Compound; Space group; Theory; Result
rhombohedral Hf3Co4Zn; R-3m; r²SCAN; unit-cell volume (hexagonal axes, Z = 3) 350.9 Å³
rhombohedral Ba6RhPd2Ag; R3; r²SCAN; unit-cell volume (hexagonal axes, 30 atoms) 1189 Å³
triclinic Al4S4IClBr2; P1; HSE06+D3; unit-cell volume (12 atoms) 345.0 Å³
tetragonal AgZn2AlO4; I-42m; r²SCAN; "unit-cell volume (Z = 2) 193.8 Å³; volume per atom 12.11 Å³"
orthorhombic Hf3TiPt6; Amm2; GGA-PBEsol; "unit-cell volume 335.5 Å³; number of formula units Z 2; volume per atom 16.78 Å³"
rhombohedral ScAl3N4; R3m; MACE-MPA-0 (machine-learned potential); "unit-cell volume (hexagonal axes) 279.8 Å³; number of formula units Z 3"
Ru2GaAs; P4/mmm; r²SCAN; "unit-cell volume 54.84 Å³; number of atoms in the cell 4; volume per atom 13.71 Å³"
orthorhombic CsNaPdTe2; Cmc21; r²SCAN+rVV10; unit-cell volume (20 atoms) 677.8 Å³
trigonal AlSiO3; P-31m; r²SCAN; unit-cell volume (Z = 2) 107.4 Å³
triclinic PbCd5Te2S4; P1; SOGGA; "unit-cell volume 338.4 Å³; number of atoms in the cell 12"
orthorhombic In4Se5S; Imm2; r²SCAN; "unit-cell volume (80 atoms) 2123 Å³; volume per atom 26.54 Å³"
orthorhombic HfTiGe4; Amm2; GGA-PBEsol; "unit-cell volume 198.7 Å³; number of atoms in the cell 12"
Ca2Zn3Ga; P63/mmc; DFT-LDA; "unit-cell volume (Z = 2) 217.8 Å³; volume per atom 18.15 Å³"
KZn2BO3Cl2; R32; DFT-LDA; "unit-cell volume (hexagonal axes) 523.6 Å³; number of atoms in the cell 27; volume per atom 19.39 Å³"
zincblende InBi; -; r²SCAN; unit-cell volume (Z = 4) 308.4 Å³
Co3NiGeSi3; Pm; GGA-PBEsol; "unit-cell volume 94.62 Å³; number of atoms in the cell 8"
tetragonal TiV2; I4/mmm; GGA-PBEsol; "unit-cell volume 85.03 Å³; number of formula units Z 2; volume per atom 14.17 Å³"
orthorhombic Ag3ZrSe4; Fmm2; PET-OMat-S (machine-learned potential); "unit-cell volume 891.8 Å³; number of formula units Z 4"
Ca2Pd5Cu5; Pmmm; r²SCAN; unit-cell volume (Z = 1) 194.4 Å³
monoclinic SrNb2O6; C2/m; HSE; "unit-cell volume 264.3 Å³; number of formula units Z 2; volume per atom 14.68 Å³"
monoclinic AlTaO3; C2/m; r²SCAN; unit-cell volume (40 atoms) 682.4 Å³
tetragonal Ag2MnGeTe4; I-42m; r²SCAN+rVV10; unit-cell volume (16 atoms) 492.3 Å³
gamma′-Ni3Ga; -; GGA-PBEsol; unit-cell volume (4 atoms) 44.00 Å³
hexagonal CaCuAs; P63/mmc; AM05; "unit-cell volume 117.8 Å³; number of formula units Z 2; volume per atom 19.63 Å³"